DFT results

* MoPd12Ga3 (space group P4/mmm): r²SCAN net magnetic moment μ 0.03 Bohr magnetons per atom
* K2Ca2Ge2O7 (space group P-31m): r²SCAN m* of holes parallel to the (001) plane 6.1 m_e, c-axis hole mass m_h,c 2.3 m_e
* FePd3Au (space group C2/c): r2SCAN + SOC orbital moment of Au with magnetisation in the [1 0 0.87] direction 0.024 μ_B, μ_orb of Au (spins ∥ b) 0.023 μ_B
* Sr2ZnGe3 (space group P63/mmc): r²SCAN mean Bader charge on strontium atoms 1.38 e, mean Bader charge on zinc atoms -0.13 e, mean Bader charge on germanium atoms -0.87 e